Computed values

Crystal  Space group  Method  Result
Ba₂NbVRe₂O₁₄  R3  r2SCAN meta-GGA  cell volume V (hexagonal axes) 905.4 Å³; number of atoms in the cell 60
NbCuSiSb  P4/nmm  r2SCAN+rVV10  cell volume (16 atoms) 281.1 Å³
ordered In₀.₂₅Ga₀.₇₅Se₀.₇₅S₀.₂₅  P3m1  PBE+D3(BJ)  unit cell volume (8 atoms) 198.2 Å³
Mg₂CdZnO₄  Pm  DFT (PBEsol)  unit cell volume 103.1 Å³; number of formula units Z 1
CaBeSe₂  Cm  DFT (PBEsol)  volume of the conventional unit cell (16 atoms) 360.5 Å³; volume per atom 22.53 Å³
Zn₂STe  R3m  vdW-DF-cx  cell volume V (hexagonal axes) 285.1 Å³; number of formula units Z 3
CdHgZnTe₃  Imm2  PET-OMat-S (machine-learned potential)  unit cell volume 409.7 Å³; number of atoms in the cell 12; volume per atom 34.14 Å³
Ca₂Pd₃CuAs₄  P4̄m2  r2SCAN meta-GGA  unit cell volume 188.1 Å³; number of formula units Z 1; volume per atom 18.81 Å³
CrPS₃Te  C2/m  r2SCAN+rVV10  unit-cell volume (24 atoms) 561.2 Å³; volume per atom 23.38 Å³
Ba2SrS3  P-3m1  HSE06 hybrid DFT  unit cell volume (6 atoms) 186.2 Å³
NbIrIn  P6̄2m  DFT (PBEsol)  unit cell volume (9 atoms) 151.9 Å³; volume per atom 16.88 Å³
CrV(BO₃)₂  R3̄  DFT (PBE)  volume of the unit cell (hexagonal axes) 270.0 Å³; number of formula units Z 3
buetschliite (K₂CaC₂O₆)  -  DFT (PBEsol)  cell volume (hexagonal axes) 450.5 Å³; number of atoms in the cell 33
Li2AgCu2Cl5  C2/m  DFT (PBE)  unit cell volume (Z = 2) 433.1 Å³
Zn₂Nb₂Se₅  P3m1  r2SCAN+rVV10  unit-cell volume (9 atoms) 190.2 Å³; volume per atom 21.13 Å³
C15 yttrium dialuminide  -  HSE06+D3  cell volume 462.2 Å³; number of formula units Z 8
magnesium hafnate  Cmcm  MACE-MPA-0 (machine-learned potential)  volume of the conventional unit cell (20 atoms) 226.1 Å³
Cd₂Mg₂STe₂Se  Amm2  vdW-DF-cx  conventional cell volume 481.4 Å³; number of formula units Z 2
ST12 carbon  -  SCAN  volume of the unit cell 66.80 Å³; number of atoms in the cell 12; volume per atom 5.567 Å³
Hf₂ZrCoNi₂Al₃  Amm2  SevenNet-0 (machine-learned potential)  cell volume V (Z = 2) 283.2 Å³
SrAu₈Al₄  I4/mmm  r2SCAN meta-GGA  unit-cell volume 468.3 Å³; number of atoms in the cell 26; volume per atom 18.01 Å³
CsRb₃Pb₂Sn₂  Pm  DFT (PBEsol)  unit cell volume 339.7 Å³; number of formula units Z 1
ordered W₀.₅Mo₀.₅Te₂  P2₁/m  PBE+D3(BJ)  conventional cell volume 293.7 Å³; number of atoms in the cell 12
gold(III) fluoride  P2₁2₁2₁  r2SCAN+rVV10  unit cell volume 229.4 Å³; number of atoms in the cell 16